AmWO₄ (C2/c) / DFT-HSE06 / largest magnitude of the magnetisation integrated over one Am-centred atomic sphere: 5.50 μ_B / largest magnitude of the magnetisation integrated over one W-centred atomic sphere: 0.39 μ_B